First-principles data

r2SCAN meta-GGA predicts that Th3VN6 (Cmc21) has a volume of the unit cell of 626.4 Å³, a number of atoms in the cell of 40 and a volume per atom of 15.66 Å³.
DFT (PBEsol) gives Rh3Pd (I4/mmm) a cell volume (Z = 2) of 109.9 Å³.
DFT (PBE) gives GaAlAsSb (P3m1) a cell volume V of 106.8 Å³ and a number of atoms in the cell of 4.
TM gives the W-Pt compound W3Pt (Pm-3n) a unit-cell volume of 125.1 Å³ and a number of atoms in the cell of 8.